Simulation summary

ZnMgNa$_2$As$_2$ [P-4m2, no. 115] was studied in PBEsol, where its unit cell volume equals 126.9 Å³ and its number of formula units Z equals 1.
tellurium [P3$_1$21, no. 152] was studied in PBEsol+D3 (remark: doubtful: it relaxed to a cell whose proportions differ from the given one's by over 8%), where its unit cell volume (3 atoms) equals 93.68 Å³ and its volume per atom equals 31.23 Å³.
Ba4LuRe2O12 [R-3m] was studied in r²SCAN, where its unit cell volume (hexagonal axes) equals 819.7 Å³ and its number of formula units Z equals 3.
TlCd$_3$ [R-3m, no. 166] was studied in LAK, where its unit cell volume (hexagonal axes) equals 337.9 Å³ and its number of atoms in the cell equals 12.
WTeMo$_2$O$_{12}$ [Imm2, no. 44] was studied in PBEsol, where its unit cell volume (32 atoms) equals 448.4 Å³ and its volume per atom equals 14.01 Å³.
Within MACE-MPA-0 (machine-learned potential), Al$_2$LuScO$_6$ [P-3m1, no. 164] is found to have a unit cell volume (10 atoms) of 109.7 Å³.
Within r²SCAN, CdPt2Si2 [C2/m] is found to have a unit cell volume (10 atoms) of 169.3 Å³.
NiS$_3$ [Pmmm, no. 47] was studied in PBE, where its unit cell volume equals 58.29 Å³ and its number of atoms in the cell equals 4.
AuSb2 [Pa-3] was studied in PET-MAD-S 1.6 (machine-learned potential), where its unit cell volume (Z = 4) equals 308.5 Å³.
ordered Sn$_{0.3}$Ge$_{0.3}$Si$_{0.4}$ [Imm2, no. 44] was studied in PBE, where its unit cell volume equals 514.2 Å³ and its number of atoms in the cell equals 20.
Within PBEsol, CdHgZn2Se4 [P-42m] is found to have a unit cell volume of 201.9 Å³ and a number of formula units Z of 1.
Within HSE06, CrB-type CoY is found to have a unit cell volume of 176.3 Å³ and a number of atoms in the cell of 8.
Within HSE03, V2Ni3 [Cmcm] (remark: doubtful) is found to have a unit cell volume of 233.1 Å³, a number of formula units Z of 4 and a volume per atom of 11.65 Å³.
ScNi3Ga2 [P63/mmc] was studied in r²SCAN+rVV10, where its unit cell volume equals 159.1 Å³ and its number of atoms in the cell equals 12.
K$_{28}$Rb$_9$Cl$_{37}$ [P-4m2, no. 115] was studied in r²SCAN+rVV10, where its unit cell volume equals 2590 Å³, its number of atoms in the cell equals 74 and its volume per atom equals 35.00 Å³.
Within PBEsol, Sc2InN3 [C2/m] is found to have a unit cell volume of 279.9 Å³ and a number of formula units Z of 4.